DFT results

[r2SCAN] PdAuSn4 (space group P4/mmm, No. 123): volume of the conventional unit cell = 143.9 Å³, number of atoms in the cell = 6
[r2SCAN] TlRaAlF6 (space group P4/nmm, No. 129): unit cell volume (Z = 2) = 295.7 Å³, volume per atom = 16.43 Å³